DFT results

Calculations on monoclinic InZnNa2F8 (P2/m) with r2SCAN yield a mean Na Bader volume of 7.8 Å3, a mean Zn Bader volume of 7.6 Å3, a mean In Bader volume of 11.7 Å3 and a mean F Bader volume of 15.7 Å3.
With r2SCAN+rVV10, we obtain for AgAlGeSe4 (I-4) a mean Ag Bader volume of 22.7 Å3, a mean Al Bader volume of 6.4 Å3, a mean Ge Bader volume of 15.7 Å3 and a mean Se Bader volume of 33.3 Å3.
With r2SCAN, we obtain for Ta6MoFe (I4/mmm) a mean Ta Bader volume of 17.0 Å3, a mean Mo Bader volume of 17.9 Å3 and a mean Fe Bader volume of 14.8 Å3.
Calculations on monoclinic NbKCsSe2S (C2/m) with r2SCAN+rVV10 yield a mean Cs Bader volume of 39.3 Å3, a mean K Bader volume of 22.9 Å3, a mean Nb Bader volume of 16.4 Å3, a mean Se Bader volume of 45.7 Å3 and a mean S Bader volume of 33.8 Å3.